Compound  Symmetry  Theory  Result
CsH₂I  Pmmn, no. 59  PBEsol+D3  cell volume 235.3 Å³; number of formula units Z 2
Sc4Ag3In2  C2/m  r2SCAN  cell volume 369.4 Å³; number of atoms in the cell 18; volume per atom 20.52 Å³